Simulation summary

Crystal & Space group & Theory & Remark & n_i(300 K) [per cm³] & n_i(600 K) [per cm³] & n_i(900 K) [per cm³] \\
\hline
tetragonal Cu2GaInSe4 & I-4 & r²SCAN + spin-orbit coupling & The undoped crystal's own electrons and holes change the coefficient by 10 μV/K or more up to 10¹⁹ per cm³ at 600 K and up to 10²⁰ at 900 K, and the second set's often at heavier doping and lower temperature too. Those values, of which some even have their sign reversed, hang on the gap, and on giving electrons and holes the same relaxation time. r2SCAN usually makes a gap too narrow. HSE06 gives these bands a gap of 1.03 eV & 1.5e+16 & 7.7e+17 & 4e+18 \\